DFT results

zinc-blende GaAs (F4̄3m) by PBE → unit cell volume 191.6 Å³, number of atoms in the cell 8
Sc2FeGaC (P4/mmm) by r2SCAN+rVV10 → unit cell volume 73.88 Å³, number of atoms in the cell 5, volume per atom 14.78 Å³